Crystal; Space group; Functional; Total magnetic moment per atom [μB per atom]
Tl2CuI2F2; P-1, triclinic; r²SCAN+rVV10; 0.00
TaMn4Pt15; P4/mmm, tetragonal; r2SCAN; 0.95
BiGaO4; P2/c, monoclinic; r2SCAN; 0.00
Co4AuAl5; P4/mmm, tetragonal; r2SCAN; 0.00